Simulation summary

At the rVV10 level, Ge2Y2O5 (P-3m1) shows a unit cell volume of 135.7 Å³ and a number of formula units Z of 1.

According to r²SCAN, RbFeO2 (Ama2) has a unit cell volume (32 atoms) of 607.4 Å³.

According to SOGGA, Ti2Hf3WC3 (P3m1) has a unit cell volume (9 atoms) of 127.8 Å³.

According to r²SCAN, Co2HfGe (Cmcm) has a unit cell volume of 226.7 Å³ and a number of atoms in the cell of 16.